At the r²SCAN level, YbPdIn4 [Cmcm] shows a formation energy relative to the convex hull of 16 meV atom⁻¹, a cohesive energy of the solid of 3.16 eV per atom, a Fermi-level density of states of 0.46 per eV per atom, a band-structure Sommerfeld coefficient γ_band of 6.48 mJ/(mol K²), a theoretical density of 8.82 g/cc and a formation enthalpy with spin-orbit coupling of -0.536 eV per atom.
According to r²SCAN, La2CoRuSi2 [P-4m2] has a formation energy relative to the convex hull of 8 meV atom⁻¹, a cohesive energy of the solid of 5.44 eV per atom, a Fermi-level density of states of 0.37 per eV per atom, a band-structure Sommerfeld coefficient γ_band of 5.28 mJ/(mol K²) and a theoretical density of 6.59 g/cc.
According to r²SCAN, Ti4GaC2Sb [P-6m2] has a formation energy relative to the convex hull of 42 meV atom⁻¹, a cohesive energy of the solid of 5.71 eV per atom, a Fermi-level density of states of 0.37 per eV per atom, a band-structure Sommerfeld coefficient γ_band of 6.96 mJ/(mol K²), a theoretical density of 5.92 g/cc and a formation enthalpy with spin-orbit coupling of -0.793 eV per atom.
At the r²SCAN+rVV10 level, Ag3SnTe2 [C2/m] shows a formation energy relative to the convex hull of 130 meV atom⁻¹, a cohesive energy of the solid of 3.01 eV per atom, a Fermi-level density of states of 0.07 per eV per atom, a band-structure Sommerfeld coefficient γ_band of 0.96 mJ/(mol K²), a theoretical density of 7.04 g/cc and a formation enthalpy with spin-orbit coupling of -0.002 eV per atom.
According to r²SCAN, La6RuRh2Pt [R3] has a formation energy relative to the convex hull of 44 meV atom⁻¹, a cohesive energy of the solid of 5.31 eV per atom, a Fermi-level density of states of 0.49 per eV per atom, a band-structure Sommerfeld coefficient γ_band of 11.5 mJ/(mol K²), a theoretical density of 7.45 g/cc and a formation enthalpy with spin-orbit coupling of -0.651 eV per atom.
At the r²SCAN level, Dy3PbC [Pm-3m] (remark: 4f levels left out) shows a formation energy relative to the convex hull of 0.0 meV atom⁻¹, a Fermi-level density of states of 0.41 per eV per atom, a band-structure Sommerfeld coefficient γ_band of 4.90 mJ/(mol K²), a theoretical density of 10.03 g/cc and a formation enthalpy with spin-orbit coupling of -0.715 eV per atom.
At the r²SCAN level, Ti2V2Ni [I4/mmm] shows a formation energy relative to the convex hull of 0.0 meV atom⁻¹, a cohesive energy of the solid of 4.85 eV per atom, a Fermi-level density of states of 1.06 per eV per atom, a band-structure Sommerfeld coefficient γ_band of 12.50 mJ/(mol K²) and a theoretical density of 6.07 g/cc.
According to r²SCAN, Ba3Au4Zn7 [C2/m] has a formation energy relative to the convex hull of 64 meV atom⁻¹, a cohesive energy of the solid of 2.58 eV per atom, a Fermi-level density of states of 0.44 per eV per atom, a band-structure Sommerfeld coefficient γ_band of 14.4 mJ/(mol K²), a theoretical density of 8.71 g/cc and a formation enthalpy with spin-orbit coupling of -0.435 eV per atom.